compound	space group	functional	energy above hull [meV/atom]	cohesive energy [eV/atom]	states at Fermi level [per eV per atom]	unenhanced Sommerfeld coefficient [mJ/(mol K²)]	density [g/cm³]	formation energy with spin-orbit coupling [eV/atom]
Ru<sub>6</sub>Ga<sub>5</sub>Sb	Immm, #71	r2SCAN	25	4.83	0.66	18.6	10.66	-0.282